Calculated properties

At the r2SCAN level, AgCdGaSiP2S2 [P-42_1m, no. 113] shows a formation energy of -0.48 eV per atom.
At the r2SCAN level, CoRuSi [Pnma, no. 62] shows a log moment slope with log volume of 1.73 and a hydrostatic bulk modulus of 229 GPa.
According to HSE06, RbKZn2Sb2 [P-3m1, no. 164] has a calculated band gap of 1.34 eV.
According to PBEsol+D3, SrAsH [P2_1/m, no. 11] has a lowest optical phonon at the zone centre (negative if imaginary) of 61.52 cm⁻¹.
At the r2SCAN level, La8IrAu2C [P-1, no. 2] shows a calculated band gap with spin-orbit coupling of 0.00 eV.
At the LDA level, a neutral S antisite on the Se site (S_Se) (site 1 of 2) in CdZn5S4Se2 [Pm, no. 6] (calculated in a cell of 24 atoms) shows a calculated widest gap near the Fermi level of 1.516 eV and a calculated gap between filled and empty levels of 1.516 eV.
At the r2SCAN level, Mn incorporated on the Ni sublattice (Mn_Ni) (site 1 of 2) in cesium nickel fluoride [R3m, no. 160] (on 1 of 6 sublattice sites) shows a net spin moment of the cell of 7 μB and a largest spin moment on one atom of 4.388 μB.
According to r2SCAN+rVV10, TlCaAcCl6 [P-31c, no. 163] has a nearest neighbours (Ca–Cl) of 2.73 Å, a nearest neighbours (Ac–Cl) of 2.89 Å and a nearest neighbours (Tl–Cl) of 3.18 Å.
At the r2SCAN with independent particles and HSE06's gap, where absorption reaches 1 per μm level, CuGaI4 [I-4, no. 82] (remark: by direct transitions alone, 0.08 eV above the indirect gap) shows a photon energy at which absorption reaches 1 per μm of 3.05 eV.
According to r2SCAN, the (121) surface plane of BeHgSi2As4 [I-4, no. 82] has a surface energy of 0.70 J/m².
At the r2SCAN+rVV10 level, EuBr3·6H2O [P2/c] shows an elastic constant (C46) of 0.7 GPa.
At the r2SCAN level, Ba8Sr2Ga [C2/m, no. 12] shows a formation energy of -0.06 eV per atom.
At the r2SCAN with HSE06 band edges level, Be on B's site in Ag2GaBO4 [I-4] (remark: further charges may be stable) shows a unpaired electrons (charge 0) of 1 and a unpaired electrons (charge -1) of 0.00.
According to r2SCAN+rVV10, K2HgSnPo4 [I-42m] has a states at Fermi level with spin-orbit coupling of 0.03 per eV per atom.
At the r2SCAN level, Sm6OsO12 [R-3, no. 148] (remark: 4f moments left out; the magnetic order is undecided) shows a largest atomic moment of 0.91 μB, a magnetisation of 0.08 T and a lead of parallel spins over the best other order of 0.0 meV per magnetic atom.
According to r2SCAN+U, olivine-type CaMnGeO4 has a density of 4.08 g/cm³ and an energy above competing phases of -16 meV/atom.
At the r2SCAN level, Cu9Ga2Al [P4/mmm, no. 123] shows a shear modulus of 45.7 GPa, a Young's modulus of 125 GPa, a Poisson ratio of 0.36, a density of 8.44 g/cm³, a hydrostatic bulk modulus of 150 GPa and a universal anisotropy index of 4.3.
According to r2SCAN+rVV10 with HSE06 band edges, a Se antisite on the Ge site (Se_Ge) in GeSeS [P2_1/c, no. 14] (in the growth regime where the defect forms most readily) (remark: further charges may be stable) has a formation energy with Fermi level in mid gap of 1.50 eV.
According to MS-PBEl, Ca3Zn2P4 [C2/m, no. 12] (remark: doubtful: it includes the strain energy of another functional's geometry) has a formation energy of -0.85 eV per atom.
At the r2SCAN level, the (113) surface plane of ScSiSb [P4/nmm, no. 129] shows a work function of 4.58 eV.
According to r2SCAN, pyrite-type CdS2 has a shear modulus of 26.4 GPa and a Young's modulus of 69.9 GPa.
According to r2SCAN, MoNi2Si2 [P4/mbm, no. 127] has a colour CIELAB (L*) of 75, a colour CIELAB (a*) of -3, a colour CIELAB (b*) of -6 and a colour CIELAB (C*) of 6.
According to r2SCAN, SrSb2B4O12 [C2/c, no. 15] has a r2SCAN gap without the coupling of 4.29 eV.
According to r2SCAN, Na2TlW2Mo2O12 [P-4m2, no. 115] has a formation energy of -2.10 eV per atom.